the study of adsorption in HSE06 (starting from r2SCAN's structures) predicts that the (001) surface of TaMoN (P4/nmm) has an adsorption energy of O by HSE06 of -0.073 eV.